Computed values

monoclinic GeSi3 [P2/m] by PBE -> conventional cell volume 170.0 Å³, number of formula units Z 2
orthorhombic VRuCoPt [Pmmm] by PBEsol -> unit cell volume (4 atoms) 50.62 Å³
monoclinic ZrS3 (zirconium trisulfide) [P21/m] by rev-vdW-DF2 -> unit cell volume (8 atoms) 166.1 Å³
triclinic MoGa6Al7Sb6As7O [P1] by r²SCANh -> cell volume (28 atoms) 692.7 Å³, volume per atom 24.74 Å³
Ca2Mg3Ir [P63/mmc] by PBEsol -> cell volume V 272.6 Å³, number of atoms in the cell 12
rhombohedral MnZrO3 [R-3] by PBEsol -> unit-cell volume (hexagonal axes, 30 atoms) 358.9 Å³
HfMo6S14I4Br2Cl6 [C2] by r²SCAN+D4 -> cell volume V 1769 Å³, number of atoms in the cell 66, volume per atom 26.81 Å³
Zn2NF [I41/amd] by MS0 -> unit cell volume 179.6 Å³, number of formula units Z 4
monoclinic MnNiW2O8 [C2/m] by PBE+U -> conventional cell volume (Z = 4) 694.1 Å³
tetragonal RbAuBr3 [I4/mmm] by r²SCAN+rVV10 -> unit-cell volume 645.4 Å³, number of formula units Z 4, volume per atom 32.27 Å³
TiPd [P4/nmm] by MS-B86bl -> unit cell volume (4 atoms) 63.01 Å³
rhombohedral NbW2V3C3 [R3] by r²SCAN -> conventional cell volume (hexagonal axes, Z = 3) 321.4 Å³
beta-berlinite (aluminum phosphate) by r²SCAN -> cell volume V 255.1 Å³, number of atoms in the cell 18
monoclinic YScO2(O2) [Cm] by r²SCAN -> conventional cell volume 140.6 Å³, number of atoms in the cell 12
monoclinic CrReO4 [C2/m] by r²SCAN+U -> cell volume V (Z = 4) 247.0 Å³, volume per atom 10.29 Å³
cubic Sr2CaTeO6 [Fm-3m] by r²SCAN -> volume of the unit cell 561.6 Å³, number of atoms in the cell 40
trigonal Cd3HgS3Te [P3m1] by PBEsol -> unit-cell volume 216.4 Å³, number of formula units Z 1, volume per atom 27.04 Å³
orthorhombic Sc4CP2 [Pbam] by r²SCAN -> cell volume V (Z = 2) 250.9 Å³
In3AlGa2P3As3 [Cm] by PBEsol -> unit-cell volume 576.5 Å³, number of atoms in the cell 24, volume per atom 24.02 Å³
hexagonal HoCo3Cu2 [P6/mmm] by MACE-MPA-0 (machine-learned potential) -> volume of the unit cell (Z = 1) 84.24 Å³
CsCl-type YZn by MACE-MPA-0 (machine-learned potential) -> unit-cell volume 45.73 Å³, number of formula units Z 1
hexagonal ordered Si0.5Ge0.5 [P63/mmc] by GFN1-xTB (tight binding) -> unit-cell volume (4 atoms) 74.33 Å³
tetragonal ZrNi2Cu [I-4m2] by EAM (force field) -> conventional cell volume (8 atoms) 104.8 Å³, volume per atom 13.09 Å³
cubic V6GaSi [Pm-3] by r²SCAN -> cell volume V 104.9 Å³, number of atoms in the cell 8
cubic Rb2LiCeF6 [Fm-3m] by r²SCAN+U -> volume of the unit cell (40 atoms) 662.0 Å³
ZrMo3Se8 [R-3m] by rev-vdW-DF2 -> unit cell volume (hexagonal axes) 769.7 Å³, number of formula units Z 3, volume per atom 21.38 Å³
hexagonal MoFeB [P-62m] by PBEsol -> unit cell volume (Z = 3) 91.55 Å³
monoclinic ordered Ga0.7Al0.3 [C2/m] by PET-OMAD-S (machine-learned potential) (remark: doubtful: it relaxed to a cell whose proportions differ from the given one's by over 8%) -> unit-cell volume (20 atoms) 341.3 Å³
3R-molybdenum diselenide by r²SCAN+rVV10 -> conventional cell volume (hexagonal axes, 9 atoms) 185.8 Å³
Zr2O [P-3m1] by vdW-DF2 -> cell volume V (3 atoms) 51.33 Å³, volume per atom 17.11 Å³
La2NiRh [P21/m] by r²SCAN -> unit cell volume 185.7 Å³, number of atoms in the cell 8
monoclinic Cd2HgSe2Te [Cm] by LDA -> cell volume (Z = 2) 355.7 Å³, volume per atom 29.64 Å³